Calculated properties

BaNbP2O8 [C2/m] by WC -> E_f -2.59 eV atom⁻¹
orthorhombic AgCrF₄ [Cmmm] by r2SCAN+U -> m_h* along a 1.3 m_0, m_h* (∥ c) 4.2 m_0
Ca4SnTe5 [I4/mmm] by PET-MAD-S 1.6 (machine-learned potential) (remark: without LO-TO splitting) -> maximum zone-center phonon frequency (no LO-TO splitting) 189 cm-1
Rb2MnBr2Cl2 [Cmm2], 2 + 2 superlattice by PBEsol (remark: not the ground state; doubtful) -> electron effective mass 1.18 m_0
monoclinic CuMnAm₂O₆ [P2₁/c] by r2SCAN+U -> bare plasma frequency ω_pl 0.53 eV, root-mean-square Fermi velocity 0.92 ×10⁵ m/s, resistivity–mean free path product (ρλ) 188 ×10⁻¹⁶ Ω m², smallest principal plasma frequency 0.36 eV, maximum plasma energy ħω_p 0.76 eV, best-axis ρλ 106 ×10⁻¹⁶ Ω m²
tetragonal Pb₂ScTaO₆ [P4/mmm] by MACE-MPA-0 (machine-learned potential) -> minimum optical phonon frequency ω_min at the Γ point (imaginary modes negative) -142.2 cm-1
α-silicon nitride-structured silicon nitride (0001) with a titanium aluminide (101) overlayer by r2SCAN+rVV10 (remark: this method failed its lab check) -> work of separation W_sep 2.51 J/m², min(W_sep, 2γ_metal) 2.51 J/m², Young–Dupré contact angle 77 deg
orthorhombic ScInTe₃ [Cmc2₁], mobile electrons by HSE06+SOC -> thermoelectric power at 300 K and a carrier density of 1e+18 cm⁻³ -544 μV/K, thermoelectric power at 300 K and a carrier density of 1e+19 cm⁻³ -346 μV/K, thermoelectric power at 300 K and a carrier density of 1e+20 cm⁻³ -149 μV/K, thermoelectric power at 300 K and a carrier density of 1e+21 cm⁻³ -31 μV/K
monoclinic C₂₀H₈S₂ [P2₁/c] by SCC-DFTB+LJ (tight binding) -> calculated E_g (direct) 2.107 eV
tetragonal Hf₃Ni₄Sb₂As₂ [I4̄2m] by r²SCAN -> square root of the per-axis mean-square displacement (MSD) of Hf at 0 K 0.029 Å, square root of the per-axis mean-square displacement (MSD) of Ni at 0 K 0.040 Å, square root of the per-axis mean-square displacement (MSD) of Sb at 0 K 0.032 Å, square root of the per-axis mean-square displacement (MSD) of As at 0 K 0.039 Å
monoclinic ordered Ta₀.₅Nb₀.₅ON [C2/m] by r²SCAN -> VB1–VB2 splitting 0.06 eV
tetragonal Y₂Rh₅SiB₂ [P4/mbm] by r²SCAN -> B quadrupolar coupling magnitude 0.361 MHz, position of the highest-frequency peak in the boron NQR spectrum 0.181 MHz
rhombohedral ZrTa₂Al₂C₂ [R3̄m] by r²SCAN -> E_f -0.58 eV atom⁻¹
Ti2Rh5Ir [Amm2] by r²SCAN -> calculated E_gap 0.00 eV
rhombohedral Co₂IrAl₄ [R3̄m] by r²SCAN -> N(E_F) with SOC 0.59 per eV per atom, E_coh (SOC) 4.83 eV atom⁻¹
Li-terminated lithium aluminate (101) with a silver(111) overlayer by r2SCAN+rVV10 (remark: this method failed a lab check: a work of adhesion's change between two substrates) -> work of separation W_sep 0.540 J/m², min(W_sep, 2γ_metal) 0.537 J/m², Young–Dupré contact angle 125 deg
monoclinic Cu₂CdSiSe₃S [Cm] by r²SCAN -> elastic tensor component C44 36.2 GPa, elastic tensor component C55 37.4 GPa, elastic tensor component C66 17.2 GPa, elastic tensor component C15 -0.5 GPa, elastic tensor component C25 0.0 GPa, elastic tensor component C35 -1.0 GPa
monoclinic ZrTi₅C₆ [C2/m] by r²SCAN -> V_zz at the Zr nucleus -0.04 ×10²¹ V/m²
trigonal Mg₃RhAg₂ [P3̄m1] by r²SCAN -> reflectivity for light of wavelength 450 nm 62 %, reflectivity for light of wavelength 550 nm 59 %, reflectivity for light of wavelength 633 nm 69 %, reflectivity for light of wavelength 650 nm 71 %
orthorhombic RbCuZrTe₂S [Cmcm] by r2SCAN+rVV10 -> bare plasma frequency ω_pl 0.34 eV, root-mean-square Fermi velocity 2.82 ×10⁵ m/s, smallest principal plasma frequency 0.10 eV, maximum plasma energy ħω_p 0.57 eV, best-axis ρλ 518 ×10⁻¹⁶ Ω m²
brunogeierite (Fe₂GeO₄), temperature: 300, grain: 1 by HSE06 (remark: without scattering by spins, k-mesh untested) -> κ_L along the highest-κ_L direction (BTE, HSE06, 300 K) 11.88 W/(m K), HSE06-BTE average κ_lat at 300 K with no isotope scattering 11.59 W/(m K), κ_ph(300 K) along a from HSE06 Boltzmann transport calculations 11.88 W/(m K), lattice thermal conductivity κ_b at 300 K from HSE06 BTE calculations 11.88 W/(m K), c-axis κ_l at T = 300 K obtained by solving the BTE at the HSE06 level 10.76 W/(m K)
Ga3AlP2As2 [Amm2], Si substituting for As, 1 in 8 by r²SCAN -> unit-cell parameter a 3.906 Å, b-axis length 7.877 Å, lattice constant c 11.19 Å, average nearest-neighbor distance at the 4-coordinate dopant site 2.404 Å, ΔV/V (per-atom volumes) -0.051 %
trigonal HfMn₂Pt₉ [P3̄m1] by PET-OMat-S (machine-learned potential) -> minimum optical phonon frequency ω_min at the Γ point (imaginary modes negative) 70.18 cm-1
orthorhombic CoSeS [Pmn2₁] by r²SCAN -> μ_Co 1.09 μ_B, μ_Se -0.05 μ_B